DFT results

Task: estimate the hybrid DFT (HSE06) result for orthorhombic CoCuPt14 [Amm2].
Answer: calculated band gap 0.00 eV

Task: estimate the r2SCAN + spin-orbit coupling result for tetragonal MnO6Sr2Ta [I4/mmm].
Answer: magnetic anisotropy constant 1.22 MJ/m³ and magnetic anisotropy energy 0.96 meV per magnetic atom

Task: estimate the hybrid DFT (HSE06) result for Sb on Ge's site in amorphous GeO2 (remark: this method failed its lab check; a learned potential made the glass).
Answer: standard deviation over sites of the transition level above valence band (+1/0) 0.28 eV, standard deviation over sites of the transition level above valence band (0/-1) 0.35 eV and standard deviation over sites of the transition level above valence band (+1/-1) 0.24 eV

In the lab, Sb2Te3 (R-3m) shows a thermal conductivity of 4 W/(m K) (in the basal plane, bulk, approximate) and a thermal conductivity of 1 W/(m K) (along c, bulk, approximate).
Task: estimate the r2SCAN+rVV10 result for tellurantimony (Sb2Te3).
Answer: lattice thermal conductivity along a at 300 K by the Boltzmann equation in r2SCAN 2.05 W/(m K), lattice thermal conductivity along b at 300 K by the Boltzmann equation in r2SCAN 2.05 W/(m K), lattice thermal conductivity along c at 300 K by the Boltzmann equation in r2SCAN 0.72 W/(m K), free path beyond which half of the heat is carried at 300 K by the Boltzmann equation in r2SCAN 15.1 nm, mean lattice thermal conductivity with one isotope of each element at 300 K by the Boltzmann equation in r2SCAN 1.61 W/(m K) and share of the heat-carrying phonons' scattering that is by four-phonon collisions at 300 K by the Boltzmann equation in r2SCAN 9.3 %

Task: estimate the DFT (r2SCAN) result for tetragonal Al2Cu9Nd [I4_1/amd].
Answer: mean interband ε2 from 800 to 2500 nm 53

Q: What does DFT (r2SCAN) give for tetragonal NdSe2 [P4/nmm]?
A: The states at the Fermi level is 0.15 per eV per atom.

Task: estimate the DFT (r2SCAN) result for tetragonal In3IrMg4 [P4/mmm].
Answer: wavelength (dip in reflectance) 520 nm and reflectance (dip in reflectance) 71 %

Q: What does r2SCAN+rVV10 give for the (131) facet of monoclinic Ca6SeTe5 [C2/m] (outermost layer Ca6SeTe5, subsurface Ca6SeTe5)?
A: The outer atoms move out from slab middle (Ca) is -0.11 Å, the outer atoms move out from slab middle (Te) is 0.11 Å and the outer atoms move out from slab middle (Se) is -0.09 Å.

Q: What does DFT (r2SCAN) give for triclinic CaGe38Se32TcTe8 [P1]?
A: The bulk modulus is 14 GPa.

Q: What does DFT (r2SCAN) give for monoclinic Ca7CuO12Pt2 [C2] (600 K)?
A: The frequency below which heat is carried in 100 nm grains (50%) is 65 cm-1 and the frequency below which heat is carried in 100 nm grains (90%) is 239 cm-1.

Task: estimate the hybrid DFT (HSE06) result for trigonal CoKS2 [P-3m1].
Answer: calculated least direct gap 2.77 eV and calculated band gap with spin-orbit coupling 2.17 eV

Q: What does r2SCAN+U shifted to the HSE06 gap give for orthorhombic F6Fe2Mg [Pnnm]?
A: The onset of direct absorption at 1 per μm is 6.06 eV, the calculated onset above band gap is 2.22 eV, the onset of direct absorption at 10 per μm is 8.15 eV, the direct absorption at 589 nm is 0.00 per μm and the efficiency of an ideal solar cell 0.5 μm thick by direct absorption is 0.0 %.

Task: estimate the DFT (r2SCAN) result for the (001) facet of tetragonal Ba3Sn2 [P4_32_12] (outermost layer Ba, subsurface Sn).
Answer: outer atoms move out from slab middle (Ba) -0.21 Å

Q: What does r2SCAN+U give for triclinic Ca2FeO6W [P-1]?
A: The energy above hull is 25 meV/atom and the density is 5.79 g/cm³.

Q: What does DFT (r2SCAN) give for Y2Co5GaB2 [P4/mbm]?
A: The mean Bader basin volume (Y) is 12.8 Å³, the mean Bader basin volume (Co) is 12.8 Å³, the mean Bader basin volume (Ga) is 15.3 Å³ and the mean Bader basin volume (B) is 8.8 Å³.

Task: estimate the r2SCAN+rVV10 result for rhombohedral Ce3Rb4ScSe8 [R-3m].
Answer: other spins edge below the valence band top 1.50 eV and other spins edge above the conduction band bottom 0.09 eV